Simulation summary

Calculations on YAuZn4 [Cmcm] with r2SCAN yield an average Bader charge of Y of 1.68 e, an average Bader charge of Au of -1.17 e and an average Bader charge of Zn of -0.13 e.

Calculations on Ag4Au3Ge [Immm] with r2SCAN yield an average Bader charge of Ag of 0.14 e, an average Bader charge of Au of -0.27 e and an average Bader charge of Ge of 0.27 e.

Calculations on Zr4CoZn [P4/mcc] with r2SCAN yield an average Bader charge of Zr of 0.75 e, an average Bader charge of Co of -1.76 e and an average Bader charge of Zn of -1.24 e.

Calculations on NbTe5 [Cmcm] with r²SCAN+rVV10 yield an average Bader charge of Nb of 1.27 e and an average Bader charge of Te of -0.25 e.

Calculations on La7NBr12 [R-3] with r²SCAN+rVV10 yield an average Bader charge of La of 1.55 e, an average Bader charge of N of -2.03 e and an average Bader charge of Br of -0.73 e.

Calculations on Y2Cu2Au [C2/m] with r2SCAN yield an average Bader charge of Y of 1.64 e, an average Bader charge of Cu of -0.91 e and an average Bader charge of Au of -1.47 e.

Calculations on NiCo2Se4 [Fd-3m] with r2SCAN yield an average Bader charge of Ni of 0.36 e, an average Bader charge of Co of 0.54 e and an average Bader charge of Se of -0.36 e.

Calculations on CaFeAl9 [P63/mmc] with r2SCAN yield an average Bader charge of Ca of 1.39 e, an average Bader charge of Fe of -5.21 e and an average Bader charge of Al of 0.42 e.

Calculations on Hf2RuAu [P4/mmm] with r2SCAN yield an average Bader charge of Hf of 1.59 e, an average Bader charge of Ru of -1.69 e and an average Bader charge of Au of -1.48 e.

Calculations on NiCu [C2/m] with r2SCAN yield an average Bader charge of Ni of -0.04 e and an average Bader charge of Cu of 0.04 e.

Calculations on RbAgAl2Cl8 [P-3] with r²SCAN+rVV10 yield an average Bader charge of Rb of 0.89 e, an average Bader charge of Ag of 0.66 e, an average Bader charge of Al of 2.46 e and an average Bader charge of Cl of -0.81 e.

Calculations on La2Te5O13 [P-1] with r²SCAN+rVV10 yield an average Bader charge of La of 2.26 e, an average Bader charge of Te of 2.39 e and an average Bader charge of O of -1.26 e.

With r2SCAN, we obtain for YPt9Al2 [P4/mmm] an average Bader charge of Y of 1.79 e, an average Bader charge of Pt of -0.67 e and an average Bader charge of Al of 2.14 e.

With r2SCAN, we obtain for AcSbO2Se [Cmcm] an average Bader charge of Ac of 2.18 e, an average Bader charge of Sb of 1.83 e, an average Bader charge of O of -1.35 e and an average Bader charge of Se of -1.30 e.

With r2SCAN, we obtain for MgNb2Co3Sb3 [Cc] an average Bader charge of Mg of 1.61 e, an average Bader charge of Nb of 1.17 e, an average Bader charge of Co of -0.83 e and an average Bader charge of Sb of -0.48 e.

With r2SCAN, we obtain for RbY(SeO3)2 [Pnma] an average Bader charge of Rb of 0.88 e, an average Bader charge of Y of 2.33 e, an average Bader charge of Se of 2.07 e and an average Bader charge of O of -1.22 e.

With r²SCAN+rVV10, we obtain for C8H7Co2O6P [Cc] an average Bader charge of Co of 1.42 e, an average Bader charge of H of 0.14 e, an average Bader charge of C of 0.11 e, an average Bader charge of P of 3.64 e and an average Bader charge of O of -1.38 e.

With r²SCAN+rVV10, we obtain for Yb(H2PO2)3 [C2/m] an average Bader charge of Yb of 2.30 e, an average Bader charge of H of -0.56 e, an average Bader charge of P of 3.44 e and an average Bader charge of O of -1.54 e.

Calculations on CuAu6Al3 [P21/m] with r2SCAN yield an average Bader charge of Cu of 0.17 e, an average Bader charge of Au of -0.97 e and an average Bader charge of Al of 1.89 e.

Calculations on La6Sn2CO [Fm-3m] with r2SCAN yield an average Bader charge of La of 1.26 e, an average Bader charge of Sn of -1.99 e, an average Bader charge of C of -2.07 e and an average Bader charge of O of -1.48 e.

With r2SCAN, we obtain for TiTaS3 [P21/m] an average Bader charge of Ti of 1.65 e, an average Bader charge of Ta of 1.74 e and an average Bader charge of S of -1.13 e.

Calculations on TaFeIrZn [F-43m] with r2SCAN yield an average Bader charge of Ta of 1.31 e, an average Bader charge of Fe of 0.01 e, an average Bader charge of Ir of -1.59 e and an average Bader charge of Zn of 0.26 e.

Calculations on LaNb4O6 [P4/mmm] with r2SCAN yield an average Bader charge of La of 2.16 e, an average Bader charge of Nb of 1.46 e and an average Bader charge of O of -1.34 e.

With r²SCAN+rVV10, we obtain for CeI3Br [Cmcm] an average Bader charge of Ce of 1.88 e, an average Bader charge of I of -0.46 e and an average Bader charge of Br of -0.51 e.